r2SCAN run on lomonosovite (Na5Ti2Si2O13P) finished: elastic constant (C44) = 51.7 GPa, elastic constant (C55) = 39.3 GPa, elastic constant (C66) = 61.8 GPa, elastic constant (C14) = 4.5 GPa, elastic constant (C15) = 4.8 GPa, elastic constant (C16) = -4.6 GPa
r²SCAN+rVV10 run on amorphous Si0.63B0.21Mg0.16O1.219N0.344 (remark: a learned potential made the glass) finished: mean bond length = 1.688 Å, formation energy = -2.406 eV/atom
r²SCAN+rVV10 run on PtxNb1−xSe2 (x = 0.619) [P-3m1], randomly substituted solid solution finished: mean nearest neighbour distances (Pt–Se) = 2.52 Å, mean nearest neighbour distances (Nb–Se) = 2.63 Å
r2SCAN run on rhombohedral Al4GaZn2 [R-3m] finished: elastic constant (C11) = 133 GPa, elastic constant (C12) = 63.5 GPa, elastic constant (C13) = 64.5 GPa, elastic constant (C33) = 122 GPa, elastic constant (C44) = 21.3 GPa, elastic constant (C14) = 2.5 GPa
r2SCAN run on tetragonal Al3Ni12Cr [P4/mmm] (remark: metallic, and in good metals electrons carry most of the heat) finished: bulk over shear modulus = 1.96, longitudinal sound speed = 6.53 km/s, transverse sound speed = 3.60 km/s, mean sound speed = 4.01 km/s, Debye temperature = 537 K, minimum lattice thermal conductivity = 1.5 W/(m K)
r2SCAN run on hexagonal PtNiLa [P-6m2] finished: quadrupole coupling size (Ni) = 10.3 MHz, highest NQR line (Ni) = 5.14 MHz
r2SCAN run on orthorhombic SnMo5V6 [Immm] finished: plasma frequency = 3.43 eV, rms Fermi velocity = 3.06 ×10⁵ m/s, resistivity times mean free path = 14.0 ×10⁻¹⁶ Ω m², lowest plasma frequency = 3.29 eV, highest plasma frequency = 3.59 eV, resistivity times mean free path along best axis = 12.4 ×10⁻¹⁶ Ω m²
r2SCAN run on ScAsO3 [R3m] finished: largest shear thickness coupling k2 = 15.7 %, largest clamped film e31f = 0.69 C/m², largest harvesting figure = 5.3 GPa